Calculated properties

r2SCAN gives tetragonal silver gold germanide (Ag2Au8Ge) (P4/mmm, No. 123) a density of states at the Fermi energy including spin-orbit interaction of 0.30 per eV per atom.
r2SCAN gives rhombohedral copper manganese tin sulfide (CuMn3Sn2S8) (R3m, No. 160) a density of states at the Fermi energy including spin-orbit interaction of 0.34 per eV per atom.
r2SCAN predicts that rhombohedral Ba-Pt-Ag compound Ba3Pt8Ag (R3m, No. 160) has a density of states at the Fermi energy including spin-orbit interaction of 0.59 per eV per atom.
r2SCAN predicts that tetragonal Ba-Pt-Au-Sn compound BaPtAuSn2 (P4/nmm, No. 129) has a density of states at the Fermi energy including spin-orbit interaction of 0.44 per eV per atom.
r2SCAN gives trigonal strontium bismuth osmium oxide (SrBiOsO6) (P-31c, No. 163) a density of states at the Fermi energy including spin-orbit interaction of 0.37 per eV per atom.
r2SCAN gives orthorhombic V-Cr-Ir-Pt compound VCrIrPt (Pmmm, No. 47) a density of states at the Fermi energy including spin-orbit interaction of 0.77 per eV per atom and a cohesive energy including spin-orbit coupling of 5.38 eV atom⁻¹.
r2SCAN gives monoclinic Ta4BSe5 (C2/m, No. 12) a density of states at the Fermi energy including spin-orbit interaction of 0.21 per eV per atom.
r2SCAN gives tetragonal thallium copper fluoride (TlCu2F8) (I422, No. 97) a density of states at the Fermi energy including spin-orbit interaction of 0.38 per eV per atom.
r2SCAN predicts that orthorhombic hafnium cobalt boride (HfCoB3) (Cmcm, No. 63) has a density of states at the Fermi energy including spin-orbit interaction of 0.14 per eV per atom and a cohesive energy including spin-orbit coupling of 6.51 eV atom⁻¹.
r2SCAN gives trigonal silver platinum oxide (AgPt2O6) (P-31m, No. 162) a density of states at the Fermi energy including spin-orbit interaction of 0.64 per eV per atom.
r2SCAN gives orthorhombic Ti-V-Ir compound Ti3VIr2 (Pmmm, No. 47) a density of states at the Fermi energy including spin-orbit interaction of 0.63 per eV per atom and a cohesive energy including spin-orbit coupling of 5.92 eV atom⁻¹.
r2SCAN gives orthorhombic Ba-Zn-Sn compound Ba2ZnSn3 (Fmmm, No. 69) a density of states at the Fermi energy including spin-orbit interaction of 0.45 per eV per atom.
r2SCAN gives Hf2MnCo2Al5 (P4/mbm) a density of states at the Fermi energy including spin-orbit interaction of 0.44 per eV per atom and a cohesive energy including spin-orbit coupling of 4.71 eV atom⁻¹.
r2SCAN gives cubic hafnium tin carbide (Hf6Sn2C) (Fm-3m, No. 225) a density of states at the Fermi energy including spin-orbit interaction of 0.13 per eV per atom.
r2SCAN+rVV10 predicts that monoclinic rubidium lithium thallium selenide (RbLiTlSe2) (C2/m, No. 12) has a density of states at the Fermi energy including spin-orbit interaction of 0.10 per eV per atom.
r2SCAN predicts that tetragonal Sr-Mg-Pt-Al compound Sr2MgPt3Al4 (P-4m2, No. 115) has a density of states at the Fermi energy including spin-orbit interaction of 0.56 per eV per atom.
r2SCAN predicts that Pd3PtAu4 (I4/mmm) has a density of states at the Fermi energy including spin-orbit interaction of 0.59 per eV per atom.
r2SCAN predicts that orthorhombic Sr-Au-Al compound SrAu5Al3 (Cmcm, No. 63) has a density of states at the Fermi energy including spin-orbit interaction of 0.34 per eV per atom.
r2SCAN predicts that Pt5Ga2 (Pnma) has a density of states at the Fermi energy including spin-orbit interaction of 0.43 per eV per atom.
r2SCAN predicts that TiTaAlC (P-3m1) has a density of states at the Fermi energy including spin-orbit interaction of 0.23 per eV per atom and a cohesive energy including spin-orbit coupling of 6.55 eV atom⁻¹.
r2SCAN predicts that hexagonal La-Ru-Pb compound La5RuPb3 (P63/mcm, No. 193) has a density of states at the Fermi energy including spin-orbit interaction of 0.76 per eV per atom.
r2SCAN gives tetragonal lanthanum rhodium copper antimonide (La2RhCu3Sb4) (P-4m2, No. 115) a density of states at the Fermi energy including spin-orbit interaction of 0.49 per eV per atom.
r2SCAN predicts that Zr2Au2In (P4/mbm) has a density of states at the Fermi energy including spin-orbit interaction of 0.49 per eV per atom.
r2SCAN gives tetragonal niobium cobalt palladium antimonide (Nb8Co2PdSb4) (I-42m, No. 121) a density of states at the Fermi energy including spin-orbit interaction of 0.73 per eV per atom.